DFT results

GGA-PBEsol run on IrCoAl2 in Fm-3m finished: cell volume (16 atoms) = 198.6 Å³